[r2SCAN+U] CaNiAsO5H in P212121: rms displacement of H along the a axis at 298 K = 0.151 angstrom, rms vibrational amplitude of H in the b direction at 298 K = 0.114 angstrom, H c-axis RMS displacement at 298 K = 0.148 angstrom, rms displacement of As along the a axis at 298 K = 0.065 angstrom, rms vibrational amplitude of As in the b direction at 298 K = 0.068 angstrom, As c-axis RMS displacement at 298 K = 0.065 angstrom
[DFT-r2SCAN] AuAgCa in C2/m: stiffness matrix element C11 = 97.5 GPa, stiffness matrix element C12 = 57.5 GPa, stiffness matrix element C13 = 51.8 GPa, stiffness matrix element C22 = 101 GPa, stiffness matrix element C23 = 66.1 GPa, stiffness matrix element C33 = 68.9 GPa
[DFT-r2SCAN] TaKO3 in Pm-3m, -2% isotropic strain within the (110) plane: average electron effective mass = 0.41 mₑ; vs experiment: unstrained TaKO3 (perovskite, Pm-3m): electron mass 0.69 m_e
[DFT-r2SCAN] ZrV2O7 in Pa-3, V 2p core level, reference: vanadium, in space group 229: EB referred to the valence-band maximum (VBM) = 514.42 eV, shift in binding energy = 2.32 eV, initial-state contribution to the core-level shift = 0.26 eV, core-level shift due to final-state effects = 2.07 eV